First-principles data

Cu₂HfTe₂Se (C2/m), F substitutional on Se (FSe) by r²SCAN with HSE06 band edges -> charge-state transition level (+1/-1) referenced to the VBM 0.69 eV, charge-state transition level (+1/-1) under the CBM 0.20 eV
YTiSn (P4/nmm) by DFT-r2SCAN -> bulk elastic modulus 81 GPa
SnTe (tin telluride) (P6₃mc) by r²SCAN+rVV10 -> calculated smallest direct band-gap energy Eg,dir 0.70 eV [expt.: SnTe (rock-salt, Fm-3m): band gap 0.3 eV (0 K, direct)]
CdSn₂S₃ (Imm2) by r²SCAN+rVV10 shifted to the HSE06 gap -> calculated absorption onset energy minus bandgap 0.55 eV, direct-transition absorption onset at α = 10 × 10⁴ cm⁻¹ 2.23 eV, absorption coefficient at 589 nm from direct transitions 7.7 per μm, limiting efficiency of a 0.5-micrometre-thick solar cell based on the direct absorption spectrum 16.5 %
LaGaO₃(010) (orthorhombic perovskite type) covered by Sn(100) by r²SCAN+rVV10 -> vertical distance across the interface 1.95 Å
HfMo2Se8 (P-3m1) by rev-vdW-DF2 -> formation energy -0.22 eV/atom
LaRhBi₂ (I4/mmm) by r²SCAN+rVV10 -> formation energy -0.72 eV/atom
Ca₂La₃Ge₃(112̄0) surface (P6₃/mcm) by DFT-r2SCAN -> E_vac − EF 2.68 eV
LaCo2 (P6/mmm), (11-20) surface, 7.8 Å film by HISS (remark: doubtful) -> E_vac − EF 3.08 eV
BiGeTe₃ (P3̄1m) by r²SCAN+rVV10 -> bulk elastic modulus 24 GPa
In₀.₈₇₅Ga₀.₁₂₅As₀.₃₇₅P₀.₆₂₅/InP, strained to InP (001) by HSE06 with spin–orbit coupling -> conduction band lineup (second layer measured from the first layer) 0.193 eV, valence band lineup (first layer measured from the second layer) 0.206 eV, calculated Eg(first layer) 0.985 eV, calculated Eg(second layer) 1.384 eV
kesterite Cu₂BeSnSe₄(110) surface, outermost layer Se, subsurface CuBe by DFT-r2SCAN -> E_vac − EF 5.53 eV
RbCu2S3 (Cmcm) by r²SCANh -> first-step gravimetric O₂ capacity 1.6 %
Cu6TaNbSe8 (F-43m) by DFT-r2SCAN -> maximum phonon wavenumber 321 1/cm, highest longitudinal-optic mode frequency at the Brillouin zone centre 321 1/cm, phonon band center 155 1/cm, Debye temperature ΘD based on the mean phonon frequency ⟨ω⟩ 298 K, maximum phonon gap width Δω_max 57 1/cm, energy of zero-point lattice vibrations 28.9 meV per atom
Rb₂KNaCu₂P₂ (Pm) by PBEsol0 -> calculated minimum vertical band gap 2.461 eV
ScAlN₂ (Pna2₁) by DFT-r2SCAN -> mass density 3.42 g/cm³, signed distance to the hull of all other phases (positive above) 177 meV per atom, E_coh 6.03 eV/atom